Calculated properties

Calculations on Hf2TiNi2Pd2As4 [Pm, no. 6] with HSE06+SOC yield a undoped carriers of each sign (300 K) of 1.4e+20 per cm³, a undoped carriers of each sign (600 K) of 2e+20 per cm³ and a undoped carriers of each sign (900 K) of 3e+20 per cm³.
Calculations on Ag2CdSiSe3S [Cm, no. 8] with r²SCAN+SOC (remark: The undoped crystal's own electrons and holes change the coefficient by 10 μV/K or more up to 10¹⁸ per cm³ at 900 K, and the second set's often at heavier doping and lower temperature too. Those values hang on the gap, and on giving electrons and holes the same relaxation time. r2SCAN usually makes a gap too narrow. HSE06 gives these bands a gap of 1.51 eV) yield a undoped carriers of each sign (600 K) of 3.3e+15 per cm³ and a undoped carriers of each sign (900 K) of 1.4e+17 per cm³.
Calculations on BaAu2Te2 [I41/amd, no. 141] with r²SCAN+SOC yield a undoped carriers of each sign (600 K) of 3.8e+14 per cm³ and a undoped carriers of each sign (900 K) of 3.9e+16 per cm³.
With r²SCAN+SOC, we obtain for rhombohedral CsGeBr3 [R3m, no. 160] a undoped carriers of each sign (600 K) of 9.6e+13 per cm³ and a undoped carriers of each sign (900 K) of 9.8e+15 per cm³.
Calculations on Ru2TiGe [Fm-3m, no. 225] with HSE06+SOC yield a undoped carriers of each sign (600 K) of 7.3e+16 per cm³ and a undoped carriers of each sign (900 K) of 1.7e+18 per cm³.
With r²SCAN+SOC, we obtain for Ag2HgSiS4 [I-42m, no. 121] (remark: The undoped crystal's own electrons and holes change the coefficient by 10 μV/K or more up to 10¹⁹ per cm³ at 900 K, and the second set's often at heavier doping and lower temperature too. Those values hang on the gap, and on giving electrons and holes the same relaxation time. r2SCAN usually makes a gap too narrow. HSE06 gives these bands a gap of 1.53 eV) a undoped carriers of each sign (600 K) of 1.9e+16 per cm³ and a undoped carriers of each sign (900 K) of 5e+17 per cm³.
Calculations on BeGeSb2 [I-42d, no. 122] with HSE06+SOC yield a undoped carriers of each sign (300 K) of 5.9e+15 per cm³, a undoped carriers of each sign (600 K) of 6.4e+17 per cm³ and a undoped carriers of each sign (900 K) of 4.2e+18 per cm³.
Calculations on La2MgZnS5 [Cmc21, no. 36] with r²SCAN+SOC yield a undoped carriers of each sign (900 K) of 6.5e+15 per cm³.
Calculations on Cu2BeSiTe4 [I-42m] with HSE06+SOC yield a undoped carriers of each sign (300 K) of 2.5e+13 per cm³, a undoped carriers of each sign (600 K) of 4.2e+16 per cm³ and a undoped carriers of each sign (900 K) of 7.7e+17 per cm³.
With r²SCAN+SOC, we obtain for AgAsO3 [R-3, no. 148] (remark: The undoped crystal's own electrons and holes change the coefficient by 10 μV/K or more up to 10¹⁹ per cm³ at 900 K, and the second set's often at heavier doping and lower temperature too. Those values hang on the gap, and on giving electrons and holes the same relaxation time. r2SCAN usually makes a gap too narrow. HSE06 gives these bands a gap of 2.17 eV) a undoped carriers of each sign (600 K) of 9.1e+15 per cm³ and a undoped carriers of each sign (900 K) of 4e+17 per cm³.
Calculations on Cd2ZnO3 [Imm2] with r²SCAN+SOC (remark: The undoped crystal's own electrons and holes change the coefficient by 10 μV/K or more up to 10¹⁸ per cm³ at 300 K, up to 10²⁰ at 600 K and up to 10²⁰ at 900 K, and the second set's often at heavier doping and lower temperature too. Those values, of which some even have their sign reversed, hang on the gap, and on giving electrons and holes the same relaxation time. r2SCAN usually makes a gap too narrow. HSE06 gives these bands a gap of 1.25 eV) yield a undoped carriers of each sign (300 K) of 1e+17 per cm³, a undoped carriers of each sign (600 K) of 2.7e+18 per cm³ and a undoped carriers of each sign (900 K) of 1.1e+19 per cm³.
With r²SCAN+SOC, we obtain for CaAg2V4O12 [P4/nbm] (remark: The holes are so heavy that they may hop rather than move in bands, which the calculation assumes) a undoped carriers of each sign (900 K) of 8.2e+15 per cm³.
Calculations on HoBi2O4Cl [P4/mmm] with r²SCAN+SOC yield a undoped carriers of each sign (900 K) of 1.8e+15 per cm³.
Calculations on ordered ZnSnAs1.5P0.5 [C2, no. 5] with HSE06+SOC yield a undoped carriers of each sign (600 K) of 6.7e+14 per cm³ and a undoped carriers of each sign (900 K) of 3.3e+16 per cm³.
Calculations on BaMg2Sn2 [P4/nmm, no. 129] with HSE06+SOC yield a undoped carriers of each sign (300 K) of 6.1e+20 per cm³, a undoped carriers of each sign (600 K) of 6.1e+20 per cm³ and a undoped carriers of each sign (900 K) of 6.4e+20 per cm³.
With HSE06+SOC, we obtain for PbS [Pm-3m, no. 221] a undoped carriers of each sign (300 K) of 7.4e+20 per cm³, a undoped carriers of each sign (600 K) of 7.8e+20 per cm³ and a undoped carriers of each sign (900 K) of 8.3e+20 per cm³.
Calculations on Be2Sn2AsP3 [C2] with HSE06+SOC yield a undoped carriers of each sign (900 K) of 7.6e+15 per cm³.
Calculations on Ca2BiIrO8 [Cmmm, no. 65] with HSE06+SOC (remark: The electrons are so heavy that they may hop rather than move in bands, which the calculation assumes) yield a undoped carriers of each sign (600 K) of 6e+15 per cm³ and a undoped carriers of each sign (900 K) of 5.7e+17 per cm³.
Calculations on RhSi [P21/c, no. 14] with r²SCAN+SOC (remark: The undoped crystal's own electrons and holes change the coefficient by 10 μV/K or more up to 10²⁰ per cm³ at 300 K, up to 10²¹ at 600 K and up to 10²¹ at 900 K, and the second set's often at heavier doping and lower temperature too. Those values, of which some even have their sign reversed, hang on the overlap, and on giving electrons and holes the same relaxation time. HSE06 gives these bands no gap) yield a undoped carriers of each sign (300 K) of 3.3e+20 per cm³, a undoped carriers of each sign (600 K) of 3.8e+20 per cm³ and a undoped carriers of each sign (900 K) of 4.7e+20 per cm³.
With HSE06+SOC, we obtain for Nb2NiRuSn2 [I-42d, no. 122] a undoped carriers of each sign (300 K) of 2.2e+14 per cm³, a undoped carriers of each sign (600 K) of 2.4e+17 per cm³ and a undoped carriers of each sign (900 K) of 4.2e+18 per cm³.
Calculations on In6S7 [P21/m, no. 11] with HSE06+SOC yield a undoped carriers of each sign (600 K) of 1.1e+16 per cm³ and a undoped carriers of each sign (900 K) of 3.4e+17 per cm³.
With r²SCAN+SOC, we obtain for InSiTe3 [P-31m] (remark: The undoped crystal's own electrons and holes change the coefficient by 10 μV/K or more up to 10¹⁸ per cm³ at 600 K and up to 10¹⁹ at 900 K, and the second set's often at heavier doping and lower temperature too. Those values, of which some even have their sign reversed, hang on the gap, and on giving electrons and holes the same relaxation time. r2SCAN usually makes a gap too narrow. HSE06 gives these bands a gap of 0.81 eV) a undoped carriers of each sign (300 K) of 2.4e+14 per cm³, a undoped carriers of each sign (600 K) of 2.3e+17 per cm³ and a undoped carriers of each sign (900 K) of 3.5e+18 per cm³.
With HSE06+SOC, we obtain for Sr2ZnP2 [Cmc21, no. 36] a undoped carriers of each sign (900 K) of 4.1e+15 per cm³.
Calculations on YbIn2Se4 [Cccm] with HSE06+SOC yield a undoped carriers of each sign (600 K) of 2.5e+17 per cm³ and a undoped carriers of each sign (900 K) of 7.2e+18 per cm³.
With r²SCAN+SOC, we obtain for SrCuScTe2S [Cmcm, no. 63] (remark: The undoped crystal's own electrons and holes change the coefficient by 10 μV/K or more up to 10¹⁸ per cm³ at 600 K and up to 10¹⁹ at 900 K, and the second set's often at heavier doping and lower temperature too. Those values hang on the gap, and on giving electrons and holes the same relaxation time. r2SCAN usually makes a gap too narrow. HSE06 gives these bands a gap of 0.90 eV) a undoped carriers of each sign (300 K) of 1.2e+15 per cm³, a undoped carriers of each sign (600 K) of 3.5e+17 per cm³ and a undoped carriers of each sign (900 K) of 3.4e+18 per cm³.
With HSE06+SOC, we obtain for Zr3Pd4Bi4 [I-42m] a undoped carriers of each sign (300 K) of 4.2e+14 per cm³, a undoped carriers of each sign (600 K) of 2.8e+17 per cm³ and a undoped carriers of each sign (900 K) of 3.8e+18 per cm³.
Calculations on Ca2LaAgSe4 [P2/m] with r²SCAN+SOC (remark: The undoped crystal's own electrons and holes change the coefficient by 10 μV/K or more up to 10¹⁸ per cm³ at 900 K, and the second set's often at heavier doping and lower temperature too. Those values hang on the gap, and on giving electrons and holes the same relaxation time. r2SCAN usually makes a gap too narrow. HSE06 gives these bands a gap of 1.75 eV) yield a undoped carriers of each sign (900 K) of 7.1e+16 per cm³.
Calculations on SrPd [Cmcm, no. 63] with r²SCAN+SOC (remark: The undoped crystal's own electrons and holes change the coefficient by 10 μV/K or more up to 10²¹ per cm³ at 300 K, up to 10²¹ at 600 K and up to 10²¹ at 900 K, and the second set's often at heavier doping and lower temperature too. Those values, of which some even have their sign reversed, hang on the overlap, and on giving electrons and holes the same relaxation time) yield a undoped carriers of each sign (300 K) of 2.7e+20 per cm³, a undoped carriers of each sign (600 K) of 3.9e+20 per cm³ and a undoped carriers of each sign (900 K) of 5.4e+20 per cm³.
With HSE06+SOC, we obtain for ordered In0.75Al0.25As [P-43m, no. 215] a undoped carriers of each sign (600 K) of 1.1e+15 per cm³ and a undoped carriers of each sign (900 K) of 4.5e+16 per cm³.